Task: estimate the r2SCAN+rVV10 result for Hf2Sb3Te (Cm, monoclinic).
Answer: bulk modulus 85 GPa